Simulation summary

When Sr6Pt(CN2)2N3 in P2_12_12, #18 is calculated with r2SCAN, the shear modulus is 27.1 GPa, the tensile modulus is 71.2 GPa, the Poisson's coefficient ν is 0.31, the D_calc is 4.98 g/cm^3, the bulk modulus (K) is 63.4 GPa and the universal anisotropy index (5G_V/G_R + K_V/K_R − 6) is 0.31. We ran r2SCAN+SOC on electrons in BaIn2Se2S2 in Cccm, #66 and found that its max. power factor/τ (T = 300 K) is 9.9 ×10¹⁰ W/(m K² s) and its max. power factor/τ (T = 600 K) is 24 ×10¹⁰ W/(m K² s). We ran r2SCAN+rVV10 on Na2BeTe2 in Ibam, #72 and found that its valence-band separation E_v1 − E_v2 is 0.00 eV. We ran r2SCAN+rVV10 with HSE06 band edges on an In2O3(100)/CaSO4(010) junction and found that its valence band offset ΔE_v (positive if lower in the substrate) is 0.282 eV and its conduction band offset ΔE_c (positive if lower in the substrate) is -5.33 eV. When ZrSbAs in Pnnm, #58 is calculated with r2SCAN+rVV10, the heat of formation is -0.85 eV per atom. Experiment gives V3B2 (P4/mbm) a resistivity of 19 μΩ cm. We ran r2SCAN on V3B2 in P4/mbm, #127 and found that its phonon-induced electrical resistivity parallel to the basal plane at 300 K is 12.17 uOhm cm, its c-axis electron-phonon resistivity at 300 K is 6.934 uOhm cm, its electron-phonon interaction constant lambda is 0.180 and its electron mean free path at 300 K is 15.44 nm. We ran r2SCAN+rVV10 on La4SiPS2 in P2/m, #10 and found that its heat of formation is -1.91 eV per atom. When K4Pm3AcO8 in R-3m, #166 is calculated with r2SCAN, the conduction-band density-of-states effective mass is 1.5 m0, the conduction-band effective DOS at 300 K is 4.5e+19 per cm³, the energy distance from the lowest conduction band to the next is 0.00 eV, the hole effective mass is 1.7 m0, the hole density-of-states effective mass is 3.1 m0 and the effective DOS N_v (T = 300 K) is 1.4e+20 per cm³. When CeHBr2 in R3m, #160 is calculated with r2SCAN+rVV10, the conduction-band density-of-states effective mass is 39 m0, the conduction-band effective DOS at 300 K is 6.1e+21 per cm³, the energy difference from the first conduction band to the next with the same spin is 0.00 eV, the hole density-of-states effective mass is 21 m0, the effective DOS N_v (T = 300 K) is 2.4e+21 per cm³ and the energy separation to the next valence band of the same spin is 0.00 eV. When Ta2PdSe6 in C2/m, #12 is calculated with r2SCAN+SOC (remark: The undoped crystal's own electrons and holes change the coefficient by 10 μV/K or more up to 10²⁰ per cm³ at 300 K, up to 10²⁰ at 600 K and up to 10²¹ at 900 K, and the second set's often at heavier doping and lower temperature too. Those values, of which some even have their sign reversed, hang on the overlap, and on giving electrons and holes the same relaxation time. r2SCAN can close a real gap), the σ/τ (undoped, 300 K) is 49 ×10¹⁸ per Ω m s, the σ/τ (undoped, 600 K) is 50 ×10¹⁸ per Ω m s and the σ/τ (undoped, 900 K) is 52 ×10¹⁸ per Ω m s. When C6H5BrN2 in P21/c is calculated with r2SCAN+SOC, the band gap E_g including spin-orbit coupling (r2SCAN) is 1.83 eV. We ran vdW-DF3-opt2 on neutral antisite Sc on the Rh sublattice in Sc3Rh2PdGa3 in P31m, #157 (27-atom cell) and found that its near-Fermi-level density of states (DOS, window half-width ≈ 0.4 eV) is 0.654 states/eV per atom. We ran HSE06 on Sr3SnGe2F18 in R32, #155 and found that its mean atomic volume is 16.1 Å³/atom. We ran r2SCAN on MoPt4 in I4/m, #87 (-0.5% biaxial strain in the (001) plane) and found that its lowest zone-centre optic mode frequency (negative when imaginary) is 114.8 cm-1. We ran r2SCAN on Y2Ru2Ge2C in C2/m, #12 and found that its mean atomic volume is 17.5 Å³/atom. We ran SevenNet-l3i5 (machine-learned potential) on FeIn12 in Im-3, #204 and found that its mean atomic volume is 24.9 Å³/atom. When Sr6Mg2In in Fmmm, #69 is calculated with r2SCAN, the d(log moment)/d(log volume) is 2.44 and the bulk modulus (K) is 17.7 GPa. We ran HSE06 on an As-for-P substitution (site 3 of 3) in La2Ni4GeP3 in Cmm2, #35 (1 in 9) and found that its near-Fermi-level density of states (DOS, window half-width ≈ 0.4 eV) is 0.308 states/eV per atom. We ran r2SCAN on BaAuIn in P-62m, #189 and found that its electron occupation of the 5p subshell per indium atom is 2.5 and its occupied In 5p band center relative to the Fermi level is -2.14 eV. When CrGaNb2O8 in C2/m is calculated with PBEsol+U, the computed energy gap is 3.07 eV. When Hf2V3Ru in P63/mmc is calculated with r2SCAN, the real dielectric function ε_1(633 nm) is -6.0 and the imaginary part of the dielectric constant at a wavelength of 633 nm is 27. We ran r2SCAN on CoCr2Se4 in C2/m, #12 and found that its average vibrational frequency of the cobalt atoms is 127 cm-1, its average vibrational frequency of the chromium atoms is 216 cm-1 and its average vibrational frequency of the selenium atoms is 160 cm-1. We ran r2SCAN+rVV10 on Au(100) on SrN2O6(100), coincidence cell 2 (remark: this method failed a lab check: work of separation) and found that its work of separation W_sep is 0.300 J/m2. When Bi6TeO12 in R-3, #148 is calculated with r2SCAN, the bulk modulus K is 70 GPa.